Calculated properties

1. tetragonal ordered Sc3In0.5Al0.5 [P4/mmm]: DFT-r2SCAN N(E_F) 0.67 per eV per atom
2. tetragonal AgGe4Te5 [I4/mmm]: r²SCAN+rVV10 N(E_F) 0.31 per eV per atom
3. orthorhombic SrLaGaGe [Amm2]: DFT-r2SCAN N(E_F) 0.32 per eV per atom
4. hexagonal CaAuAs [P63/mmc]: DFT-r2SCAN N(E_F) 0.030 per eV per atom
5. tetragonal CaLa3Mg2 [P4/mmm]: DFT-r2SCAN N(E_F) 0.65 per eV per atom
6. monoclinic ScCrFe [C2/m]: DFT-r2SCAN N(E_F) 0.66 per eV per atom
7. AgCu2TeSe [P21/m]: DFT-r2SCAN N(E_F) 0.41 per eV per atom
8. tetragonal La2ZnBi4 [P-4m2]: r²SCAN+rVV10 N(E_F) 0.32 per eV per atom
9. orthorhombic MnSn2TeO8 [Cmmm]: r²SCAN+U N(E_F) 0.098 per eV per atom
10. tetragonal MgMoRh2 [P4/mmm]: DFT-r2SCAN N(E_F) 0.62 per eV per atom
11. monoclinic HgMnIO6 [C2]: DFT-r2SCAN N(E_F) 0.092 per eV per atom
12. tetragonal Sc3Mg2Cu [P4/mmm]: DFT-r2SCAN N(E_F) 0.64 per eV per atom
13. tetragonal MoRhPt2 [I-4m2]: DFT-r2SCAN N(E_F) 0.92 per eV per atom
14. monoclinic CsCePdS3 [P21/m]: r²SCAN+rVV10 N(E_F) 0.23 per eV per atom
15. monoclinic Ca6Mg3In [P21/m]: DFT-r2SCAN N(E_F) 0.71 per eV per atom
16. WCr [Pm-3m]: DFT-r2SCAN N(E_F) 0.47 per eV per atom
17. tetragonal Fe3Pt12Zn [P4/mmm]: DFT-r2SCAN N(E_F) 0.74 per eV per atom
18. tetragonal TiPt5Sb [P4/mmm]: DFT-r2SCAN N(E_F) 0.73 per eV per atom
19. tetragonal Ba2CuAl4Si3 [P-4m2]: DFT-r2SCAN N(E_F) 0.27 per eV per atom
20. hexagonal WIrB4 [P-6m2]: DFT-r2SCAN N(E_F) 0.31 per eV per atom
21. rhombohedral Sc3Co8Zn [R3m]: DFT-r2SCAN N(E_F) 0.95 per eV per atom
22. BaFeRuAs2 [I-4m2]: DFT-r2SCAN N(E_F) 0.21 per eV per atom
23. ScMgNiZn [F-43m]: DFT-r2SCAN N(E_F) 0.58 per eV per atom
24. orthorhombic NiIr2 [Cmcm]: DFT-r2SCAN N(E_F) 1.14 per eV per atom